Ti2NiAl3 (space group P63/mmc, #194) by DFT-r2SCAN => elastic constant (C11) 262 GPa, elastic constant (C12) 56.7 GPa, elastic constant (C13) 71.7 GPa, elastic constant (C33) 275 GPa, elastic constant (C44) 103 GPa
bismuth selenide (space group P-3m1, #164) by r²SCAN+rVV10 => elastic constant (C11) 77.2 GPa, elastic constant (C12) 26.9 GPa, elastic constant (C13) 18.2 GPa, elastic constant (C33) 38.7 GPa, elastic constant (C44) 10.1 GPa, elastic constant (C14) -0.6 GPa
Mn5Co6Sb (space group Immm, #71) by DFT-r2SCAN => elastic constant (C11) 363 GPa, elastic constant (C12) 146 GPa, elastic constant (C13) 82.3 GPa, elastic constant (C22) 302 GPa, elastic constant (C23) 141 GPa, elastic constant (C33) 359 GPa
L12 Ni3Sn (space group Pm-3m, #221) by DFT-r2SCAN => elastic constant (C11) 267 GPa, elastic constant (C12) 147 GPa, elastic constant (C44) 110 GPa
Ti6P2N (space group C2/m, #12) by DFT-r2SCAN => elastic constant (C44) 118 GPa, elastic constant (C55) 102 GPa, elastic constant (C66) 120 GPa, elastic constant (C15) 9.7 GPa, elastic constant (C25) -7.6 GPa, elastic constant (C35) -0.3 GPa
Na7Al3O8 (space group P-1, #2) by DFT-r2SCAN => elastic constant (C45) 0.8 GPa, elastic constant (C46) -2.3 GPa, elastic constant (C56) -2.9 GPa
Ba2Ru7O18 (space group P-1, #2) by DFT-r2SCAN => elastic constant (C24) -27.5 GPa, elastic constant (C25) -3.8 GPa, elastic constant (C26) -10.7 GPa, elastic constant (C34) -3.9 GPa, elastic constant (C35) -15.5 GPa, elastic constant (C36) 7.6 GPa
YInO3 (space group Pnma) by DFT-r2SCAN => elastic constant (C11) 330 GPa, elastic constant (C12) 135 GPa, elastic constant (C13) 129 GPa, elastic constant (C22) 181 GPa, elastic constant (C23) 118 GPa, elastic constant (C33) 267 GPa